Calculated properties

## InS [R-3m, #166], free carriers (electrons)
r2SCAN + SOC results
highest power factor normalised by the relaxation time at 600 K with a Seebeck coefficient of magnitude no less than 100 microvolts per K: 4.6 ×10¹⁰ W/(m K² s)
highest power factor normalised by the relaxation time at 900 K with a Seebeck coefficient of magnitude no less than 100 microvolts per K: 9.4 ×10¹⁰ W/(m K² s)